First-principles data

DFT (PBE) run on MnCoPt in P3m1 finished: volume of the conventional unit cell (3 atoms) = 40.55 Å³
DFT (PBEsol) run on AuRu3Y2 in R-3m, #166 finished: volume of the unit cell (hexagonal axes) = 320.4 Å³, number of atoms in the cell = 18
DFT (r2SCAN) run on N4ThU3 in P4/mmm, #123 finished: cell volume = 124.0 Å³, number of formula units Z = 1
DFT (PBE) run on orthorhombic perovskite rubidium niobate finished: conventional cell volume = 145.9 Å³, number of atoms in the cell = 10